Computed values

- Ba7SnBi2O2 [I4/mmm], (103) surface, ending in Ba over BaO: r2SCAN+rVV10 work function Φ 1.9 eV